Simulation summary

At the rev-vdW-DF2 level, monoclinic tantalum trisulfide [P2_1/m] shows a total magnetic moment of 0.00 μB per formula unit. At the DFT-PBEsol level, tetragonal CaTiCu2 [P4/mmm] shows a net moment of 0.35 μB per formula unit. According to DFT-r2SCAN, rhombohedral Y2SiBr [R-3m] has a net magnetic moment of 0.00 μB per formula unit. At the WC level, cubic Sr2TiReO6 [Fm-3m] shows a magnetic moment per formula unit of 0.00 μB. At the r2SCAN+rVV10 level, orthorhombic In3TaTe4 [Pnma] shows a magnetic moment of 0.00 μB per formula unit. At the r2SCAN+U level, rhombohedral NiSi(BO3)2 [R-3] (remark: the magnetic order is undecided) shows a net moment of 2.0 μB per formula unit. According to DFT-HSE06, magnesite (magnesium carbonate) [R-3c] has a magnetic moment of 0.00 μB/formula unit. According to DFT-r2SCAN, tetragonal CuInO [I4/mmm] has a magnetic moment of 0.00 μB/formula unit. At the DFT-r2SCAN level, tetragonal RbNb4O5F [P4/mmm] shows a magnetic moment per formula unit of 0.00 μB. According to DFT-r2SCAN, hexagonal molybdenum diboride [P6_3/mmc] has a magnetic moment per formula unit of 0.00 μB. According to r2SCAN+rVV10, monoclinic Rb2TaBr4Cl2 [C2/m] has a net moment of 0.00 μB/formula unit. At the HSE06+D3 level, monoclinic arsenic trisulfide [P2_1/c] shows a total spin moment per formula unit of 0.00 μB. According to r2SCAN+rVV10, cubic Cs2LiPuAt6 [Fm-3m] has a net moment of 5.0 μB/formula unit. At the DFT-r2SCAN level, monoclinic HgBe3I4Br4 [Cc] shows a net moment of 0.00 μB/formula unit. According to DFT-PBE, cubic Mo3Rh [Pm-3n] has a total magnetic moment per formula unit of 0.00 μB. According to DFT-r2SCAN, monoclinic AgNi3In [C2/m] (remark: another spin order may be lower) has a magnetic moment per formula unit of 0.97 μB. At the r2SCAN+rVV10 level, rhombohedral Mg3In2S6 [R3] shows a total magnetic moment of 0.00 μB per formula unit. At the r2SCAN+D3(BJ) level, orthorhombic NbV3Se8 [Imm2] (remark: another spin order may be lower) shows a magnetic moment per formula unit of 3.96 μB. At the DFT-r2SCAN level, FeZn3 [P63/mmc] shows a magnetic moment of 0.00 μB/formula unit. According to DFT-r2SCAN, Li2AuPS4 [C2] has a total magnetic moment of 0.00 μB/formula unit. According to TASK, orthorhombic Dy2FeRu3Si4 [C222] (remark: another spin order may be lower) has a magnetic moment per formula unit of 11.25 μB. According to DFT-r2SCAN, orthorhombic NiFe [Pmm2] (remark: another spin order may be lower) has a total spin moment of 3.48 μB/formula unit. According to vdW-DF-cx, matlockite-type lead fluoroiodide has a magnetic moment of 0.00 μB per formula unit. According to DFT-r2SCAN, monoclinic Ta3Pt4C [P2_1/m] has a net moment per formula unit of 0.00 μB. At the r2SCAN+rVV10 level, hexagonal NaCuTe [P6_3/mmc] shows a net magnetic moment of 0.00 μB per formula unit. According to r2SCAN+U+rVV10, Mo3O3Cl11 [Cm] (remark: the magnetic order is undecided) has a total spin moment per formula unit of 1.00 μB. At the DFT-r2SCAN level, Fe5Cu4 [I4/mmm] shows a total spin moment of 14.00 μB per formula unit. At the AM05 level, Sr2HfIrO6 [C2/m] shows a magnetic moment of 0.51 μB per formula unit. At the DFT-r2SCAN level, tetragonal Sr4Cu [I4/m] shows a net moment of 0.23 μB/formula unit. At the r2SCAN+U level, 3R-CuRhO2 shows a net magnetic moment of 0.00 μB/formula unit. According to r2SCAN+U, triclinic KMo2(P2O7)2 [P-1] has a total spin moment per formula unit of 0.00 μB. At the DFT-PBE level, La2SI2 [P-3m1] shows a total magnetic moment of 0.00 μB/formula unit.